Simulation summary

melt-quenched amorphous hafnium lanthanum silicon barium oxide (Hf0.58La0.28Si0.08Ba0.06O1.8) | r²SCAN+rVV10 (remark: a learned potential made the glass) | mean Born charge (Ba) 2.83 e | mean Born charge (Hf) 4.78 e | mean Born charge (La) 4.21 e | mean Born charge (O) -2.43 e | mean Born charge (Si) 3.35 e
BaPtWO6 (P312) | r2SCAN | electron density of states mass 6.1 m_e | effective density of conduction states at 300 K 3.7e+20 per cm³ | distance to the next conduction band 0.34 eV | hole mass 1.6 m_e | hole density of states mass 2.6 m_e | effective density of valence states at 300 K 1.1e+20 per cm³
Bi2NiPtO8 (P2/m) | HSE06 | sizes of the largest moments within atomic spheres (Ni) 1.68 μB
Nb10Ge6N (P-31m) | r2SCAN | interband ε2 (3 eV) 14 | interband ε2 (5 eV) 12
TiNb3Ga2N2 (P3m1) | r2SCAN | unscreened plasma energy of free electrons 3.33 eV | least unscreened plasma energy over polarisations 1.43 eV | lowest plasmon 16.64 eV | sunlight absorbed by an opaque piece 45 % | daylight through a 10 nm film 17 % | width of hyperbolic range 0.00 eV
Fr2AgBiCl6 (Fm-3m) | HSE06 | calculated band gap 2.78 eV
NbV2Au9 (P-3m1) | PBEsol | magnetic moment 0.73 μB per atom
Sc2TiGeC (P4/mmm) | PBEsol (remark: without LO-TO splitting) | highest zone-center phonon 624 cm⁻¹
Rb2BaCr2O8 (R-3m), V_O, site 6c at 0 0 0.33, in the growth that favours it most | r²SCAN with HSE06 band edges (remark: further charges may be stable) | formation energy with Fermi level in mid gap -0.16 eV
La4RuCu (Cmmm) | HSEsol | density of states within about 0.2 eV of the Fermi level 1.109 states/eV per atom
Li3Sc(BO3)2 (P21/c), p-type conduction | r²SCAN + SOC | highest power factor over relaxation time (300 K) 13 ×10¹⁰ W/(m K² s) | highest power factor over relaxation time (600 K) 21 ×10¹⁰ W/(m K² s) | highest power factor over relaxation time (900 K) 21 ×10¹⁰ W/(m K² s)
Sr2FeO3S (P4/nmm) | r2SCAN | interband ε2 (0.5 eV) 7.1 | interband ε2 (0.75 eV) 3.6 | interband ε2 (1 eV) 3.4 | interband ε2 (1.25 eV) 3.6 | interband ε2 (1.5 eV) 4.6 | interband ε2 (2 eV) 7.2
Sr2MnRh3Ge4 (P-4m2) | r2SCAN (remark: metallic, and in good metals electrons carry most of the heat) | bulk over shear modulus 3.20 | longitudinal sound speed 4.35 km/s | transverse sound speed 2.04 km/s | mean sound speed 2.30 km/s | Debye temperature 256 K | minimum lattice thermal conductivity 0.66 W/(m K)
Mn2SnSe4 (Pnma) | r²SCAN+rVV10 | energy above hull 35 meV/atom | cohesive energy 3.71 eV/atom | density 5.31 g/cm³ | formation energy with spin-orbit coupling -0.684 eV/atom
BaSrPdO4 (I4mm) | r2SCAN | states at the Fermi level per eV per atom of its element (Ba 5d) 0.025 | states at the Fermi level per eV per atom of its element (Sr 4d) 0.019 | states at the Fermi level per eV per atom of its element (Pd 4d) 0.61 | states at the Fermi level per eV per atom of its element (O 2p) 0.27
NbSn3S8 (P-3m1) | r²SCAN+rVV10 | lowest optical phonon at the zone centre (negative if imaginary) -73.70 cm⁻¹
Zr2Ga2Al (C2/m) | r2SCAN | colour CIELAB (L*) 76 | colour CIELAB (a*) 1 | colour CIELAB (b*) 2 | colour CIELAB (C*) 2
KNa2ScBr6 (R3) | r²SCAN+rVV10 | electron mass (in the ab plane) 28 m_e | electron mass (along c) 17 m_e
NdB3O6 (C2/c), Nd_i | r²SCAN with HSE06 band edges | unpaired electrons outside 4f shells (charge +3) 0.00 | unpaired electrons outside 4f shells (charge +2) 1 | unpaired electrons outside 4f shells (charge 0) 1 | unpaired electrons outside 4f shells (charge -2) 1
HgCdTe2 (I-42d), n-type carriers | r²SCAN + SOC (remark: The undoped crystal's own electrons and holes change the coefficient by 10 μV/K or more up to 10¹⁸ per cm³ at 600 K and up to 10¹⁸ at 900 K, and the second set's often at heavier doping and lower temperature too. Those values hang on the gap, and on giving electrons and holes the same relaxation time. r2SCAN usually makes a gap too narrow. HSE06 gives these bands a gap of 0.48 eV) | Seebeck coefficient at 300 K (doping 1e+18 per cm³) -88 μV/K | Seebeck coefficient at 300 K (doping 1e+19 per cm³) -38 μV/K
MgNi2F6 (P-31m), at 600 K | r²SCAN+U | cubic forces at classical thermal displacements percent of harmonic 27 | four phonon percent of heat carrying phonons scattering 12 | tunnelling percent of conductivity 11
BaPd (Cmcm) | r2SCAN | field gradient Vzz (Ba) -4.39 ×10²¹ V/m² | field gradient's asymmetry (Ba) 0.11 | quadrupole coupling size (Ba) 25.0 MHz | highest NQR line (Ba) 12.5 MHz
InHf3F15 (R-3c) | r2SCAN | hydrostatic bulk modulus 104 GPa
Ag (111)/BiGaO3 (100) interface | r²SCAN+rVV10 | shortest distance across 2.29 Å | interface dipole 0.67 eV